compound & symmetry & theory & remark & result \\
\hline
Cs2ZnOF2 & Cmcm, No. 63 & r2SCAN meta-GGA & - & magnetic moment 0.00 μB/formula unit \\
KAl2Ge2 & I4/mmm, No. 139 & r2SCAN meta-GGA & - & magnetic moment per formula unit 0.00 μB \\
RhGe & Pnma & revTPSS & - & magnetic moment 0.00 μB per formula unit \\
Ba2GdInTe5 & Cmc21, No. 36 & revPBE & in its own antiferromagnetic order & total spin moment 0.00 μB per formula unit \\
CrTaTe4 & P2/m, No. 10 & DFT-LDA & another spin order may be lower & net moment 2.32 μB/formula unit \\
Co8(AsPO7)(P2O7)3 & P1, No. 1 & r²SCAN+U & the magnetic order is undecided & net moment per formula unit 0.00 μB \\
MnCl & P21/m, No. 11 & r²SCAN+U+rVV10 & - & total magnetic moment 0.00 μB per formula unit \\
La7Th8Al5 & P4/m & r2SCAN meta-GGA & - & net moment per formula unit 0.00 μB \\
Rb3Fe2CoF9 & P4/mmm & r2SCAN meta-GGA & another spin order may be lower & total magnetic moment per formula unit 5.32 μB \\
Fe8Li3ZnGe4 & I4/mmm, No. 139 & PBEsol+SOC & another spin order may be lower & total magnetic moment 13.86 μB per formula unit \\
Cu2CoVF7 & Imma & PBE+U & another spin order may be lower & total magnetic moment per formula unit 1.00 μB \\
Ba3CrO5 & I4/mcm, No. 140 & r2SCAN meta-GGA & - & net moment per formula unit 0.00 μB \\
CsBS6 & Pmn21, No. 31 & r²SCAN+rVV10 & - & net moment 0.00 μB/formula unit \\
BiZnNbO6 & P-421m, No. 113 & r2SCAN meta-GGA & - & magnetic moment 0.00 μB/formula unit \\
CuIn2GeO6 & P1, No. 1 & r2SCAN meta-GGA & - & net magnetic moment 0.00 μB per formula unit \\
CaLaGdCu6 & P-6m2 & DFT (PBEsol) & another spin order may be lower & total spin moment per formula unit 7.32 μB \\
SnVS2Se2 & P-6m2 & rVV10 & another spin order may be lower & magnetic moment 1.17 μB per formula unit \\
LaZn2 & P63/mmc, No. 194 & r2SCAN meta-GGA & - & total magnetic moment 0.00 μB per formula unit \\
Cs2Na3CoO4 & Ibam, No. 72 & r2SCAN meta-GGA & - & net magnetic moment 0.00 μB per formula unit \\
Cu2BeSnS4 & I-4, No. 82 & HSE06 hybrid DFT & - & total magnetic moment per formula unit 0.00 μB \\
Li15Cu8Sn6 & P-3 & r2SCAN meta-GGA & - & total spin moment per formula unit 0.00 μB \\
Na4FeO5 & P-1 & r²SCAN+U & - & total spin moment 0.00 μB per formula unit \\
Cu3(SeO3)2I2 & C2/m, No. 12 & r²SCAN+rVV10 & - & magnetic moment 0.00 μB/formula unit \\
CeNiBi & F-43m, No. 216 & DFT-LDA & - & total spin moment per formula unit 0.84 μB \\
L10 NiFe & P4/mmm & LDA (VWN) & - & net magnetic moment 3.11 μB per formula unit \\
CrRuPt2Cd2 & R3m, No. 160 & r2SCAN meta-GGA & another spin order may be lower & total spin moment 5.98 μB/formula unit \\
LaGa2Al2 & I4/mmm, No. 139 & r²SCAN+rVV10 & - & net moment 0.00 μB/formula unit \\
Y3ScGa4O12 & Ia-3, No. 206 & r2SCAN meta-GGA & - & magnetic moment 0.00 μB/formula unit \\
AuAl15Ti8O40 & Pm & HSE06 hybrid DFT & - & total magnetic moment per formula unit 0.00 μB \\
KLuSe2 & R-3m, No. 166 & DFT (PBE) & - & net moment 0.00 μB/formula unit \\
Nb2SnC & R-3m, No. 166 & r2SCAN meta-GGA & - & net magnetic moment per formula unit 0.00 μB \\
CrFeCo6 & P-6m2, No. 187 & r2SCAN meta-GGA & - & net magnetic moment per formula unit 9.05 μB \\